DFT results

We ran r2SCAN meta-GGA on KAg3ClF5 (Pm) and found that its mean nearest-neighbour (NN) distance of chlorine for a coordination number of 2 is 2.450 Å and its mean nearest-neighbour (NN) distance of fluorine for a coordination number of 2 is 2.222 Å.